With PBE+D3(BJ), we obtain for a free-standing 2D crystal of In2SeS [P-3m1] (1L nanosheet) a cleavage energy Ecl of 0.3 J/m2.